Calculated properties

ZrVCr (space group Imma) was studied in r²SCAN, where its largest spin moment within a sphere equals 2.27 μB, its mean spin splitting in the top 1 eV of filled states equals 0.125 eV, its mean spin splitting in the bottom 1 eV of empty states equals 0.13 eV, its largest spin polarisation of a current equals 33 % and its best other order less best altermagnet equals 16 meV per magnetic atom.
Ti7Mn8Ga (space group Pm-3m) was studied in r²SCAN, where its density equals 6.25 g/cm³, its cohesive energy equals 4.00 eV/atom and its states at Fermi level equals 0.73 per eV per atom.
Sr2PtCuGa4 (space group Amm2) was studied in r²SCAN, where its plasma frequency equals 4.39 eV, its rms Fermi velocity equals 6.13 ×10⁵ m/s, its resistivity times mean free path equals 16.8 ×10⁻¹⁶ Ω m², its lowest plasma frequency equals 3.60 eV, its highest plasma frequency equals 5.14 eV and its resistivity times mean free path along best axis equals 13.1 ×10⁻¹⁶ Ω m².
Within r2SCAN+U+rVV10, Cs2NaWCl6 (space group Fm-3m) is found to have a mean Bader charge (Cs) of 0.88 e, a mean Bader charge (Na) of 0.89 e, a mean Bader charge (W) of 1.82 e and a mean Bader charge (Cl) of -0.74 e.